First-principles data

[optB88-vdW] LaAgGa₆ (P4/mmm): unit cell volume (8 atoms) = 166.7 Å³
[DFT (r2SCAN)] Fe₂NiB (I-4): cell volume (Z = 8) = 308.9 Å³
[DFT (PBE)] GaAlP₂ (R3m): conventional cell volume (hexagonal axes) = 250.4 Å³, number of formula units Z = 3, volume per atom = 20.86 Å³
[PET-OMAD-S+D3(BJ) (machine-learned potential)] PbSnCl₆ (C2): unit cell volume (16 atoms) = 470.6 Å³
[r²SCAN+rVV10] Na₂MgSnSe₄ (P2/m): conventional cell volume (8 atoms) = 184.2 Å³
[DFT (LDA)] Al₂CS (I-42d): unit-cell volume = 239.7 Å³, number of formula units Z = 4
[MEAM (force field)] FeCo2Ni2 (I4/mmm): cell volume = 112.2 Å³, number of formula units Z = 2
[DFT (r2SCAN)] MgRh₂Al (P4/mmm): volume of the conventional unit cell = 55.84 Å³, number of atoms in the cell = 4
[DFT (r2SCAN)] Mg₂Pd (I4/mcm): conventional cell volume (Z = 4) = 225.6 Å³, volume per atom = 18.80 Å³
[DFT (PBEsol)] Sn₂BiSbSe₄S (Cm): cell volume V (Z = 2) = 495.8 Å³, volume per atom = 27.55 Å³
[DFT (LDA)] InAlPAs (R3m): unit cell volume (hexagonal axes, 12 atoms) = 282.9 Å³, volume per atom = 23.57 Å³
[DFT (r2SCAN)] TcPoS (F-43m): volume of the unit cell = 1105 Å³, number of atoms in the cell = 48, volume per atom = 23.02 Å³
[DFT (r2SCAN)] LaBiScO₂ (Cmcm): conventional cell volume (Z = 4) = 411.6 Å³
[DFT (r2SCAN)] orthorhombic potassium cyanide (Pmmn): unit cell volume (Z = 2) = 135.0 Å³, volume per atom = 22.50 Å³
[DFT (r2SCAN)] NaSr₄B₃N₆ (Im-3m): volume of the conventional unit cell = 427.3 Å³, number of formula units Z = 2, volume per atom = 15.26 Å³
[DFT (PBE)] B₅N₂As₃ (Imm2): conventional cell volume (Z = 2) = 207.3 Å³
[MACE-MPA-0 (machine-learned potential)] ZrCu₂Si (P6₃/mmc): unit cell volume (8 atoms) = 118.4 Å³, volume per atom = 14.81 Å³
[DFT (PBEsol)] NbPd (P4/mmm): volume of the conventional unit cell (2 atoms) = 31.42 Å³, volume per atom = 15.71 Å³
[DFT (PBEsol)] Mn₅Si₃O₁₂ (Ia-3d): cell volume (160 atoms) = 1629 Å³, volume per atom = 10.18 Å³
[r²SCAN+rVV10] Cd₃AsI₂Br (Pm): volume of the conventional unit cell (7 atoms) = 250.4 Å³
[DFT (PBEsol)] Sr₂ZnO₂Br₂ (C2/m): unit cell volume (14 atoms) = 298.1 Å³
[GAM] Mg6NPAs2 (Fm-3m): unit cell volume = 741.6 Å³, number of formula units Z = 4, volume per atom = 18.54 Å³
[DFT (r2SCAN)] HfPdSi (Pnma): unit cell volume = 192.0 Å³, number of formula units Z = 4
[non-SCC DFTB (tight binding)] orthorhombic tridymite (silica) (C222₁): unit cell volume (24 atoms) = 333.7 Å³, volume per atom = 13.90 Å³
[HISS] W2TaAl3 (Cmmm): unit cell volume (12 atoms) = 185.8 Å³
[rev-vdW-DF2] ordered Bi₂Se₀.₅Te₂.₅ (R-3m): unit cell volume (hexagonal axes) = 1013 Å³, number of atoms in the cell = 30, volume per atom = 33.75 Å³
[r²SCAN+rVV10] Rb₃P₁₁ (Pbcn): unit-cell volume (Z = 4) = 1613 Å³
[r²SCAN+rVV10] CaY₇Ge₈Te₂₄ (R3): conventional cell volume (hexagonal axes) = 3996 Å³, number of atoms in the cell = 120
[DFT (PBEsol)] Sr₂AuSb (Amm2): unit cell volume = 246.9 Å³, number of formula units Z = 2
[DFT (r2SCAN)] RbCa2Mo2ReO12 (C2/c): conventional cell volume (72 atoms) = 1041 Å³, volume per atom = 14.46 Å³
[DFT (r2SCAN)] SrSn₂O₃ (Pcca): unit-cell volume = 568.3 Å³, number of atoms in the cell = 24, volume per atom = 23.68 Å³
[DFT (PBEsol)] Zr3NbO8 (Pmmm): unit cell volume = 127.9 Å³, number of formula units Z = 1